formula  space group  case  method  result
Sr<sub>2</sub>Cu<sub>2</sub>Al<sub>3</sub>  C2/m  -  r2SCAN meta-GGA  principal EFG component V<sub>zz</sub> at the Sr site 8.89 ×10²¹ V/m²; asymmetry parameter of the electric field gradient at Sr 0.95; absolute value of eQV_zz/h at the strontium nucleus 65.6 MHz; position of the highest-frequency peak in the strontium NQR spectrum 10.1 MHz; principal EFG component V<sub>zz</sub> at the Cu site 1.93 ×10²¹ V/m²; asymmetry parameter of the electric field gradient at Cu 0.52
CsCu<sub>2</sub>BiCl<sub>6</sub>  R-3  -  DFT (PBEsol)  V/N 32.3 Å^3/atom
Cu<sub>6</sub>Hg<sub>3</sub>As<sub>4</sub>S<sub>12</sub>  R3  substitutional F impurity at the S site, 9b site (0.11, 0.34, 0.72), under growth conditions most favorable to the defect  r2SCAN with HSE06 band edges  formation energy at the VBM for charge state +1 0.57 eV; formation energy at the VBM for charge state -1 1.33 eV; formation energy at the VBM for charge state -2 3.04 eV; formation energy at the VBM for charge state -3 4.02 eV
Nb<sub>2</sub>V<sub>3</sub>Mo<sub>2</sub>  R-3m  -  r2SCAN meta-GGA  V/N 15.4 Å^3/atom
Sr<sub>2</sub>Pt<sub>7</sub>ZnP<sub>3</sub>  I-4m2  -  r2SCAN meta-GGA  principal EFG component V<sub>zz</sub> at the Sr site 1.98 ×10²¹ V/m²; asymmetry parameter of the electric field gradient at Sr 0.23; absolute value of eQV_zz/h at the strontium nucleus 14.6 MHz; position of the highest-frequency peak in the strontium NQR spectrum 2.42 MHz; principal EFG component V<sub>zz</sub> at the Zn site -0.13 ×10²¹ V/m²; asymmetry parameter of the electric field gradient at Zn 0.00
Dy<sub>2</sub>SnS<sub>5</sub>  Pbam  -  r2SCAN meta-GGA  B<sub>0</sub> 86 GPa
Li5TaO5  C2/m  -  r2SCAN meta-GGA  ν of the strongest IR band 346 cm⁻¹; absolute infrared intensity of the most intense band 1695 km/mol; summed IR intensity ΣI_IR 8902 km/mol; largest ω<sub>LO</sub> among the polar modes 828 cm⁻¹
Ag3PSe4  Pmn21  -  HSE06+SOC  thermopower S (undoped, a direction, 900 K) -426 μV/K; b-axis Seebeck coefficient α<sub>b</sub> (undoped, T = 900 K) -741 μV/K; undoped thermopower at 900 K with ∇T along c -575 μV/K